a learned potential, in random cells that it relaxed and DFT didn't gives Nb4CoBe (P4/mcc) (pair: Be Co) an ordering energy ΔE_ord from a machine-learned interatomic potential, in cells optimised with that potential and not with DFT of -12 meV atom⁻¹.